Simulation summary

Task: estimate the r2SCAN+rVV10 with HSE06 band edges result for a Se self-interstitial in Ba4SeS3 [Cmmm] (in the growth that favours it most).
Answer: formation energy with Fermi level in mid gap 1.66 eV

Q: What does r2SCAN with HSE06 band edges give for a F-for-O substitution in H-type La2Si2O7 (site 2i at 0.06 0.98 0.15, in the growth that favours it most) (remark: further charges may be stable)?
A: The formation energy with Fermi level in mid gap is -0.17 eV.

Task: estimate the r2SCAN with HSE06 band edges result for a Sr-for-Cs substitution in Cs3IO5 [Cmcm] (site 8e at 0.27 0 0, in equilibrium with the phases into which the crystal would decompose).
Answer: formation energy with Fermi level in mid gap 0.77 eV

Task: estimate the r2SCAN with HSE06 band edges result for a Sr-on-Ba antisite in SrBa5O6 [C2/m] (site 4g at 0 0.34 0, in the growth that favours it most).
Answer: formation energy with Fermi level in mid gap -0.05 eV

Task: estimate the r2SCAN+rVV10 with HSE06 band edges result for a Te-for-Bi substitution in Bi4Au3Sm3 [I-43d] (in the growth that favours it most).
Answer: formation energy with Fermi level in mid gap 0.62 eV

Q: What does r2SCAN+rVV10 with HSE06 band edges give for an O-for-Se substitution in TeSe [P1] (site 1a at 0.5 0.22 0.17, in the growth that favours it most) (remark: further charges may be stable)?
A: The formation energy with Fermi level in mid gap is 1.22 eV.

Q: What does r2SCAN+rVV10 with HSE06 band edges give for a Li-for-Mg substitution in HgMgTe2 [I-42d] (in the growth that favours it most)?
A: The formation energy with Fermi level in mid gap is 0.25 eV.

Q: What does r2SCAN with HSE06 band edges give for a P-for-Si substitution in Lu2SiO5 [P2_1/c] (in the growth that favours it most)?
A: The formation energy with Fermi level in mid gap is -0.23 eV.

Q: What does r2SCAN with HSE06 band edges give for an O vacancy in ilmenite-type SnMgO3 (in the growth that favours it most) (remark: further charges may be stable)?
A: The formation energy with Fermi level in mid gap is 1.11 eV.

Task: estimate the r2SCAN with HSE06 band edges result for a Li-for-Mg substitution in antifluorite SnMg2 (in the growth that favours it most).
Answer: formation energy with Fermi level in mid gap 0.02 eV

Q: What does r2SCAN with HSE06 band edges give for N on Se's site in HgRh2Se4 [Fd-3m] (in the growth that favours it most)?
A: The formation energy with Fermi level in mid gap is 3.85 eV.

Q: What does r2SCAN with HSE06 band edges give for O vacancy in SrIn2O4 [Pnma] (site 4c at 0.48 0.25 0.28, in the growth that favours it most) (remark: further charges may be stable)?
A: The formation energy with Fermi level in mid gap is -0.41 eV.